First-principles data

Q: What does r²SCAN give for Li9Ti20N30 (space group No. 5)?
A: The shear modulus is 137 GPa and the Young's modulus is 332 GPa.

Task: estimate the r²SCAN+SOC result for holes in InNbO3 (space group No. 148) (remark: The undoped crystal's own electrons and holes change the coefficient by 10 μV/K or more up to 10¹⁸ per cm³ at 900 K, and the second set's often at heavier doping and lower temperature too. Those values hang on the gap, and on giving electrons and holes the same relaxation time. r2SCAN usually makes a gap too narrow. HSE06 gives these bands a gap of 1.53 eV).
Answer: Seebeck coefficient at 900 K (doping 1e+18 per cm³) 523 μV/K, Seebeck coefficient at 900 K (doping 1e+19 per cm³) 371 μV/K, Seebeck coefficient at 900 K (doping 1e+20 per cm³) 186 μV/K and Seebeck coefficient at 900 K (doping 1e+21 per cm³) 59 μV/K

Task: estimate the HSE result for PtCu6 (space group No. 148).
Answer: density of states within about 0.2 eV of the Fermi level 0.241 states/eV per atom, shear modulus (Hill average) 48.80 GPa, Young's modulus (Hill average) 131.6 GPa, elastic constant C11 232.5 GPa, elastic constant C12 115.7 GPa and elastic constant C13 90.40 GPa

Task: estimate the r²SCAN result for FrAu (space group Fm-3m).
Answer: bulk modulus 10 GPa

Q: What does HSE06+SOC give for holes in Ba2SrB6O12 (space group R-3c)?
A: The highest power factor over relaxation time (300 K) is 15 ×10¹⁰ W/(m K² s), the highest power factor over relaxation time (600 K) is 17 ×10¹⁰ W/(m K² s) and the highest power factor over relaxation time (900 K) is 16 ×10¹⁰ W/(m K² s).

Task: estimate the harmonic phonons (r²SCAN, with PBEsol's Born charges) result for LaO(O2) (space group No. 63).
Answer: zero-point energy by r2SCAN 58.9 meV per atom, top of the phonon spectrum by r2SCAN 1229 cm⁻¹, lowest phonon among the waves that double the cell (negative if imaginary) by r2SCAN 22 cm⁻¹, ratio of the lowest phonon gap's upper edge to its lower (1 if there is no gap) by r2SCAN 1.23 and harmonic heat capacity per volume at 298 K by r2SCAN 2.497 MJ/(m³·K)

Task: estimate the r²SCAN result for Ti3GeN (space group No. 221).
Answer: bulk modulus 161 GPa

Q: What does r²SCAN+U give for AlCrUO6 (space group No. 163)?
A: The effective density of valence states at 300 K is 5.8e+20 per cm³, the distance to the next valence band of its spin is 0.00 eV and the distance to the valence top of the other spin is 0.79 eV.